Computed values

- HgCdTeS (Cc): DFT (PBEsol) volume of the conventional unit cell 471.1 Å³, number of formula units Z 4